* KLaZrSnO₆ (I-4, No. 82): MACE-MPA-0 (machine-learned potential) unit cell volume (20 atoms) 279.2 Å³
* La4Zn2O (I4/mmm): DFT-r2SCAN unit cell volume 377.4 Å³, number of formula units Z 2, volume per atom 26.96 Å³
* ThIr2Al (R-3m): DFT-r2SCAN unit cell volume (hexagonal axes, 36 atoms) 649.8 Å³
* zinc-blende indium monophosphide: WC unit cell volume 202.6 Å³, number of atoms in the cell 8